Compound & Space group & System & Method & Electronic heat capacity coefficient γ [mJ/(mol K²)] \\
\hline
tetragonal Au5Pd & P4/mmm & - & PBEsol+DMFT & 4.182 \\
tetragonal Ni2AgCu3 & P4/mmm & - & PBEsol+DMFT & 16.194 \\
orthorhombic Y3RhPd2InSn2 & Amm2 & - & PBEsol+DMFT & 10.899 \\
W2Mo2Ni & P1 & - & PBEsol+DMFT & 14.060 \\
(0 0 1) cubic TiAl12 surface & Im-3 & 3.8-Å-thick slab & PBEsol+DMFT & 40.13 \\
hexagonal Ti6Bi2P & P-62m & - & PBEsol+DMFT & 30.888 \\
cubic NbCu5 & F-43m & under an applied pressure of 6 GPa & PBEsol+DMFT & 6.342 \\
trigonal NbHfC & P3m1 & - & PBEsol+DMFT & 8.469 \\
tetragonal Ni2InSn3 & P-4m2 & - & PBEsol+DMFT & 6.726 \\
(0 1 0) monoclinic CuNi3Sn2Sb surface & Cm & 4.0-Å-thick slab & PBEsol+DMFT & 21.854 \\
tetragonal WMn2Ge & P4/mmm & ε_biax = +2.25% in the (001) plane & PBEsol+DMFT & 6.944 \\
tetragonal Pb2VO4 & I4/mmm & - & PBEsol+DMFT & 35.672 \\